## LiNiAl2 (Fm-3m)
DFT-PBE results
total magnetic moment: 0.00 μB per formula unit

## orthorhombic Fe4Ca2B4ON (Cmmm)
PBEsol+SOC results
remark: another spin order may be lower
total spin moment: 4.87 μB/formula unit

## USi3 (Pm-3m)
HSEsol results
remark: in its own antiferromagnetic order
total magnetic moment: 0.00 μB per formula unit

## Ta3W12MoN24 (P63/mcm)
DFT-r2SCAN results
total magnetic moment: 0.00 μB per formula unit

## orthorhombic CsPO3 (Pma2)
r2SCAN0 results
net magnetic moment: 0.00 μB per formula unit

## orthorhombic PCl5 (Cmm2)
r2SCAN+D4 results
net magnetic moment: 0.00 μB/formula unit

## stannite ZnCu2SiS4
DFT-r2SCAN results
magnetic moment: 0.00 μB/formula unit

## orthorhombic AuKSb (Cmcm)
DFT-PBEsol results
total magnetic moment per formula unit: 0.00 Bohr magnetons

## rhombohedral Ni6Fe (R-3)
r2SCAN+SOC results
net moment: 7.18 μB/formula unit

## monoclinic TaGdPb2O6 (C2/m)
DFT-r2SCAN results
net magnetic moment: 7.0 μB per formula unit

## SnP (R-3m)
DFT-r2SCAN results
total spin moment per formula unit: 0.00 μB

## hexagonal SnZnTi6 (P-6m2)
DFT-r2SCAN results
net moment per formula unit: 0.07 μB

## orthorhombic NiPrB2 (Amm2)
DFT-PBEsol results
remark: not the ground state
magnetic moment: 1.72 μB/formula unit

## monoclinic GaBi2O5 (C2/c)
DFT-HSE06 results
magnetic moment per formula unit: 0.00 μB

## tetragonal Sr5B4TeO14 (P4/mnc)
DFT-r2SCAN results
magnetic moment per formula unit: 0.00 μB

## rhombohedral NaN3
DFT-r2SCAN results
total magnetic moment per formula unit: 0.00 Bohr magnetons

## trigonal Pt2B (P-3m1)
DFT-PBE results
magnetic moment: 0.00 μB per formula unit

## Li6Ti2CrF18 (P-3m1)
PBE+U results
remark: another spin order may be lower
net magnetic moment: 2.00 μB per formula unit

## cubic InLa2Te (Fm-3m)
DFT-r2SCAN results
total spin moment: 0.59 μB/formula unit

## rhombohedral La2SI2 (R-3m)
r2SCAN+rVV10 results
total magnetic moment per formula unit: 0.00 μB

## RbCoF3 (Pm-3m)
r2SCAN0 results
remark: in its own antiferromagnetic order
magnetic moment: 0.00 μB per formula unit

## monoclinic Cd12Mg5Sr7As16 (Cm)
DFT-r2SCAN results
total spin moment: 0.00 μB/formula unit

## trigonal Ga2BiO3F3 (P31m)
r2SCAN+rVV10 results
total spin moment per formula unit: 0.00 μB

## Ag2Se (Cmcm)
DFT-HSE06 results
magnetic moment: 0.00 μB/formula unit